| Crystal | Symmetry | Case | Theory | Remark | Result | experiment |
|---|---|---|---|---|---|---|
| tetragonal AgNiFeF₆ | P4/nmm, No. 129 | - | r²SCAN+U | - | volumetric mass density 4.62 g/cc; energy relative to the most stable decomposition products 46 meV atom⁻¹ | - |
| tetragonal Mn₂SeI₂ | I-4m2, No. 119 | - | DFT-r2SCAN | - | formation energy -0.86 eV atom⁻¹ | - |
| HfIrSn | F-43m | - | DFT-PBE | - | volumetric mass density 12.56 g/cc; atomization energy per atom 6.32 eV atom⁻¹; density of states at the Fermi energy 1.33 per eV per atom | - |
| tetragonal Ta₃Ru₂Ti | P4/mmm, No. 123 | - | DFT-PBEsol | - | c33 293.2 GPa; c44 97.56 GPa; orientationally averaged unscreened plasma frequency 3.724 eV; unscreened plasma energy in the basal plane 4.101 eV; ħω_p,c 2.820 eV; orientationally averaged ρλ figure of merit 14.38 10⁻¹⁶ Ω m² | - |
| monoclinic Li₂Mn₃O₇ | C2/m, No. 12 | - | r²SCAN+U | - | magnetic moment per atom 0.00 Bohr magnetons per atom | - |
| body-centered cubic molybdenum | - | under biaxial strain of -1.6% in the (001) plane | DFT-r2SCAN | - | room-temperature resistivity 5.1 μΩ cm | unstrained Mo (Im-3m): resistivity 5.3 μΩ cm (295 K) |
| tetragonal BaThTa₂O₈ | I-4, No. 82 | - | DFT-HSE06 | - | computed bandgap 6.05 eV | - |
| hexagonal Zr₂CN | P-6m2, No. 187 | - | DFT (LDA) | - | formation energy -1.57 eV atom⁻¹ | - |
| hexagonal TiWTaC | P-6m2, No. 187 | - | LAK | doubtful: it includes the strain energy of another functional's geometry | formation energy -0.25 eV atom⁻¹ | - |
| D022 niobium trialuminide | - | pressurized to 10 GPa | DFT-PBEsol | - | volumetric change -6.362 % | - |
| YScSe2 | P-3m1 | - | DFT-PBEsol | - | mean atomic volume 21.6 Å3/atom | - |
| rhombohedral ordered AlP₀.₂₅As₀.₇₅ | R3m, No. 160 | - | DFT-PBEsol | - | softest optical mode frequency at q = 0 (negative if unstable) 58.88 cm⁻¹; mean phonon thermal conductivity κ_ph at a temperature of 300 K 46.56 W/mK; κ_L (⊥ c, 300 K) 52.37 W/mK; mean phonon thermal conductivity κ_ph at 300 K, excluding phonon-isotope scattering 46.56 W/mK | - |